Calculated properties

With r²SCAN+rVV10, we obtain for K6ZnBi5 (Pmmn, #59) a Drude plasma frequency of 1.09 eV, an rms Fermi velocity ⟨v_F²⟩^(1/2) of 2.91 ×10⁵ m/s, a λ × ρ_0 of 141 ×10⁻¹⁶ Ω m², a smallest intraband plasma frequency of 0.13 eV, a maximum plasma frequency of 1.88 eV and a ρλ along the most favorable axis of 47.8 ×10⁻¹⁶ Ω m².

With r²SCAN, we obtain for AgAuIn2 (Amm2, #38) a Drude plasma frequency of 7.48 eV, an rms Fermi velocity ⟨v_F²⟩^(1/2) of 12.3 ×10⁵ m/s, a λ × ρ_0 of 11.1 ×10⁻¹⁶ Ω m², a smallest intraband plasma frequency of 7.14 eV, a maximum plasma frequency of 7.93 eV and a ρλ along the most favorable axis of 10.0 ×10⁻¹⁶ Ω m².

With r²SCAN, we obtain for Y2AlSn2 (Immm, #71) a Drude plasma frequency of 4.30 eV, an rms Fermi velocity ⟨v_F²⟩^(1/2) of 6.07 ×10⁵ m/s, a λ × ρ_0 of 17.1 ×10⁻¹⁶ Ω m², a smallest intraband plasma frequency of 3.05 eV, a maximum plasma frequency of 5.35 eV and a ρλ along the most favorable axis of 12.6 ×10⁻¹⁶ Ω m².

Calculations on La5Sn2Si (Pbam) with r²SCAN yield a Drude plasma frequency of 1.46 eV, an rms Fermi velocity ⟨v_F²⟩^(1/2) of 2.26 ×10⁵ m/s, a λ × ρ_0 of 57.2 ×10⁻¹⁶ Ω m², a smallest intraband plasma frequency of 1.00 eV, a maximum plasma frequency of 1.71 eV and a ρλ along the most favorable axis of 43.2 ×10⁻¹⁶ Ω m².